DFT results

[r²SCAN] BaMn2Ge2 (I4/mmm, no. 139), (001)-oriented surface (remark: on (001), N next to Ba, H to Ba and Ge): r2SCAN activation energy for dissociation of adsorbed NH3 = 1.23 eV, NH3 dissociation barrier starting from the gas-phase molecule at the r2SCAN level = 0.60 eV, NH3 dissociation TS energy (r2SCAN) = 0.599 eV